{"formula": "Na5Cm4Si4O16F", "sg": "I-4", "xc": "r2SCAN", "net magnetisation [μB per formula unit]": 0.00}